First-principles data

formula	theory	magnetic moment per formula unit [μB]
lanarkite-type Pb2O(SeO4)	HSE06	0.00